| Formula | Symmetry | Method | Remark | Result |
|---|---|---|---|---|
| BiAgO₃ | C2/m, No. 12 | r2SCAN-L | - | unit cell volume 309.8 Å³; number of atoms in the cell 20; volume per atom 15.49 Å³ |
| Pd | - | GFN1-xTB (tight binding) | - | unit cell volume 63.36 Å³; number of atoms in the cell 4; volume per atom 15.84 Å³ |
| CsCdBi | P4/nmm | SevenNet-0 (machine-learned potential) | doubtful: it relaxed to a cell whose proportions differ from the given one's by over 8% | unit cell volume 252.8 Å³; number of atoms in the cell 6 |
| Nb3Si2 | P4/mbm | optB88-vdW | - | unit cell volume (10 atoms) 161.8 Å³ |